First-principles data

Compound & Space group & Case & Functional & Remark & Result \\
\hline
UPu3P4 & Pm-3m & - & r²SCAN & - & DOS at E_F with SOC 1.01 per eV per atom \\
SrNiF4 & Cmcm & - & r²SCAN+U & - & c-axis hole mass m_h,c 31 m_0 \\
BaSrNiWO₆ & F-43m, #216 & - & r²SCAN+U & - & shear modulus 80.7 GPa; modulus of elasticity in tension 205 GPa; lateral contraction ratio ν 0.27; ρ_calc 7.32 g/cc; modulus of hydrostatic compression 150 GPa; universal anisotropy index A^U 0.07 \\
crystalline Mo3HfC4 on amorphous ZrO2 with 7 O/nm² between them & - & - & r²SCAN with HSE06 band edges & a learned potential made the glass; doubtful & E_F − E_v at the interface 3.738 eV \\
LiAgRhF₅ & C2/c, #15 & - & r²SCAN & - & Bader volume averaged over Li sites 3.0 Å³; Bader volume averaged over Ag sites 19.7 Å³; Bader volume averaged over Rh sites 11.9 Å³; Bader volume averaged over F sites 13.8 Å³ \\
Fr₃Lu(PO₄)₂ & P-3m1, #164 & missing O atom, site 2d at 1/3 2/3 0.87, in the growth that favours it most & r²SCAN with HSE06 band edges & further charges may be stable & formation energy for E_F in the middle of the band gap 1.03 eV \\
Cd₂Zr₃O₈ & C2/m, #12 & - & r²SCAN & - & ρ_calc 5.641 g/cc; mean nearest-neighbour distance 2.100 Å; lattice parameter along the a axis 10.63 Å; b lattice parameter 6.446 Å; unit-cell edge length c 5.535 Å; β (conventional cell) 103.5 ° \\
Ta₂Nb & I4/mmm, #139 & - & r²SCAN & - & enthalpy of formation 0.00 eV/atom \\
Zn₂SnGeN₄ & Pmn2₁, #31 & - & r²SCAN & - & stiffness coefficient c11 311 GPa; stiffness coefficient c12 118 GPa; stiffness coefficient c13 88.6 GPa; stiffness coefficient c22 283 GPa; stiffness coefficient c23 92.9 GPa; stiffness coefficient c33 328 GPa \\
Y₃MnO₇ & Amm2, #38 & - & r²SCAN & - & maximum atomic magnetic moment μ_max 1.90 μB; volume magnetization μ_0M 0.17 T; energy by which FM order is favored over the best competing order 3 meV per magnetic atom \\
Au₄In₂SnSb & I4/mmm, #139 & - & HISS & doubtful & density of electronic states g(E) within roughly 0.2 eV on either side of the Fermi level 0.269 states/eV per atom \\
WAg & Cmme & (010) surface, 8.9 Å film & WC & - & calculated E_g 0.00 eV \\